compound & space group & theory & result \\
\hline
orthorhombic Hf2Zn3Ga3 & Pmmm & DFT (r2SCAN) & absorptive part of the interband relative permittivity at 3 eV 23; absorptive part of the interband relative permittivity at 5 eV 11 \\
Sc6CuP2 & P-62m & hybrid DFT (HSE06) & mean atomic volume 19.3 A^3/atom \\